Q: What does DFT (r2SCAN) give for SrCa2N (space group #74)?
A: The density is 2.54 g/cm³, the energy above competing phases is 223 meV/atom and the cohesive energy is 3.14 eV/atom.

Task: estimate the r²SCAN+rVV10 result for BaSrSnSeS3 (space group #40).
Answer: density 4.16 g/cm³ and cohesive energy 4.44 eV/atom

Q: What does DFT (r2SCAN) give for V2WRu9 (space group #160)?
A: The density is 12.10 g/cm³, the cohesive energy is 6.25 eV/atom and the states at Fermi level is 1.06 per eV per atom.

Task: estimate the DFT (r2SCAN) result for Ba2AgWO6 (space group C2/m).
Answer: density 7.53 g/cm³, energy above competing phases 42 meV/atom and cohesive energy 5.55 eV/atom

Q: What does DFT (r2SCAN) give for Na2BeF4 (space group #70)?
A: The density is 2.64 g/cm³, the energy above competing phases is 6 meV/atom and the cohesive energy is 4.60 eV/atom.
Experimentally, Na2BeF4 (Pnma) has a density of 2.47 g/cm³.

Q: What does DFT (r2SCAN) give for NaBCl4 (space group I-4)?
A: The density is 1.94 g/cm³, the energy above competing phases is 29 meV/atom and the cohesive energy is 3.50 eV/atom.

Task: estimate the DFT (r2SCAN) result for LaBiIrO6 (space group #2).
Answer: density 9.20 g/cm³, energy above competing phases 51 meV/atom and cohesive energy 5.09 eV/atom

Task: estimate the DFT (r2SCAN) result for SrSeF6 (space group #225).
Answer: density 2.83 g/cm³, energy above competing phases 116 meV/atom and cohesive energy 3.80 eV/atom

Task: estimate the DFT (r2SCAN) result for BaPb4(PO4)3(OH) (space group #173).
Answer: density 6.46 g/cm³, energy above competing phases 2 meV/atom and cohesive energy 5.03 eV/atom

Q: What does DFT (r2SCAN) give for YV4Fe8 (space group I4/mmm)?
A: The density is 6.97 g/cm³, the energy above competing phases is 79 meV/atom, the cohesive energy is 4.66 eV/atom and the states at Fermi level is 0.54 per eV per atom.

Q: What does r²SCAN+rVV10 give for KNaFe2Se4 (space group I-4)?
A: The density is 3.80 g/cm³, the energy above competing phases is 69 meV/atom and the cohesive energy is 3.61 eV/atom.

Task: estimate the r²SCAN+U result for SrMnHf2O6 (space group #26).
Answer: density 7.55 g/cm³ and energy above competing phases 46 meV/atom

Q: What does DFT (r2SCAN) give for Mn3Cu3SiAs2 (space group #189)?
A: The density is 6.82 g/cm³, the energy above competing phases is 93 meV/atom, the cohesive energy is 3.72 eV/atom and the states at Fermi level is 0.26 per eV per atom.

Q: What does r²SCAN+rVV10 give for Pb3TiO6 (space group #146)?
A: The density is 9.34 g/cm³, the energy above competing phases is 47 meV/atom and the cohesive energy is 4.93 eV/atom.

Q: What does DFT (PBE) give for NdIrAl4Si2 (space group P4/mmm)?
A: The density is 5.69 g/cm³, the energy above competing phases is -16 meV/atom and the states at Fermi level is 0.27 per eV per atom.

Q: What does r²SCAN+rVV10 give for KH3PO4Cl (space group P3)?
A: The density is 2.29 g/cm³, the energy above competing phases is 25 meV/atom and the cohesive energy is 4.16 eV/atom.